Simulation summary

Crystal & Symmetry & Functional & Result \\
\hline
cubic Eu$_{2}$HgCd & Fm-3m, No. 225 & GGA-PBE & unit cell volume 476.6 Å³; number of formula units Z 4 \\
trigonal InAl$_{5}$As$_{3}$P$_{3}$ & P3m1, No. 156 & GFN1-xTB (tight binding) & unit cell volume (12 atoms) 268.2 Å³ \\